[BEEF-vdW] tetragonal AgTlS₂ [I4̄2d]: unit-cell volume = 436.9 Å³, number of formula units Z = 4
[HSE12] rhombohedral Ge₄C [R3m]: unit-cell volume (hexagonal axes) = 546.7 Å³, number of atoms in the cell = 30
[PBEsol] SrMnPdAs2 [I-4m2]: unit-cell volume (Z = 2) = 195.1 Å³
[PBEsol] orthorhombic Fe₂Pd [Cmmm]: unit-cell volume (12 atoms) = 151.7 Å³
[WC] tetragonal KCd₂InSe₄ [I4̄2m] (remark: doubtful: it relaxed to a cell whose proportions differ from the given one's by over 8%): unit-cell volume = 474.4 Å³, number of formula units Z = 2, volume per atom = 29.65 Å³
[r2SCAN] tetragonal FrLiZnPo₂ [I4̄m2]: unit-cell volume (10 atoms) = 348.5 Å³, volume per atom = 34.85 Å³
[r2SCAN] Sr2CuGaO3S [P4/nmm]: unit-cell volume (16 atoms) = 234.4 Å³
[HSE06] rhombohedral In₃Ga₄P₄As₃ [R3m]: unit-cell volume (hexagonal axes, Z = 3) = 996.5 Å³
[PBEsol] orthorhombic GeSiO₄ [Cmmm]: unit-cell volume = 103.5 Å³, number of formula units Z = 2, volume per atom = 8.623 Å³
[r2SCAN] Pb2(IO3)(PO4) [P21/c]: unit-cell volume = 664.0 Å³, number of atoms in the cell = 44, volume per atom = 15.09 Å³
[N12] orthorhombic ordered HgS₀.₄Te₀.₆ [Imm2]: unit-cell volume (20 atoms) = 624.8 Å³
[r2SCAN] Mn4InSnC2 [P-6m2]: unit-cell volume = 105.8 Å³, number of formula units Z = 1